Formula  Symmetry  Functional  Result
YAgSn  P4/nmm  r²SCAN  N(E_F) including spin-orbit coupling 0.22 per eV per atom
VPt12Al3  P4/mmm  r²SCAN  N(E_F) including spin-orbit coupling 0.58 per eV per atom; E_coh (SOC) 5.49 eV atom⁻¹
Cu6AuAl  P-6m2  r²SCAN  N(E_F) including spin-orbit coupling 0.26 per eV per atom
Cs4AgAu3  Pmm2  r²SCAN  N(E_F) including spin-orbit coupling 0.05 per eV per atom
Pt6Ag5  C2/m  r²SCAN  N(E_F) including spin-orbit coupling 0.62 per eV per atom
RuPtAg  P4/nmm  r²SCAN  N(E_F) including spin-orbit coupling 0.65 per eV per atom
Th2CuAuAl6  P4mm  r²SCAN  N(E_F) including spin-orbit coupling 0.37 per eV per atom
CaPd2Sn  Pmmn  r²SCAN  N(E_F) including spin-orbit coupling 0.38 per eV per atom
Sc4GeBiSe2  P2/m  r²SCAN  N(E_F) including spin-orbit coupling 0.31 per eV per atom
MgPt5As  P4/mmm  r²SCAN  N(E_F) including spin-orbit coupling 0.41 per eV per atom
PtCu3Au2  Cmmm  r²SCAN  N(E_F) including spin-orbit coupling 0.28 per eV per atom
Mn2Ni3Pt2  C2/m  r²SCAN  N(E_F) including spin-orbit coupling 0.79 per eV per atom; E_coh (SOC) 4.67 eV atom⁻¹